First-principles data

crystal, space group, case, functional, remark, result
CoMgSi3, "Cmmm, orthorhombic", -, DFT-r2SCAN, -, worst-axis ρ0λ 30.2 ×10⁻¹⁶ Ω m²
Al3RuSc2, "P63/mmc, hexagonal", dilute Pt dopant, DFT-r2SCAN, it replaces Ru, solution energy referenced to the solute chemical potential at saturation -0.19 eV; solute misfit volume 0.3 Å³ per solute atom
β-GaNaO2, -, -, DFT-r2SCAN, -, magnetization M 0.00 μB/atom
Cl5Na2Sc, "Cmcm, orthorhombic", -, r2SCAN+rVV10, -, nearest-neighbour Sc–Cl distance 2.40 angstrom; nearest-neighbour Na–Cl distance 2.68 angstrom